Calculated properties

| Formula | Space group | Theory | Unit cell volume [Å³] | Number of atoms in the cell |
|---|---|---|---|---|
| lanthanum yttrium oxide | P-3m1 | PBE | 152.1 | 10 |